Computed values

When ruthenium trioxide (space group R-3c) (double counting: following, bands: pbesol, kelvin: 600) is calculated with PBEsol+DMFT at 600 K, the percentage of magnetic-ion-derived states at the poorer edge of the DMFT gap E_g, reported as 0 if E_g is zero or set by a wide band is 0.00 %.
We ran AMSET without the carriers' screening of phonons (r2SCAN's bands fitted to HSE06's, with spin-orbit coupling) on rucklidgeite (PbBi2Te4) and found that its AMSET-predicted Seebeck coefficient α at 600 K for 10¹⁹ cm⁻³ electron doping is -191 μV K⁻¹, its polar optical phonon scattering rate of electrons in the pure crystal at 600 K is 71.5 per ps, its polar optical phonon (POP) fraction of intrinsic electron scattering at 600 K is 90 % and its electrical conductivity at an electron concentration of 10¹⁹ cm⁻³ and 600 K (AMSET) is 217 S/cm.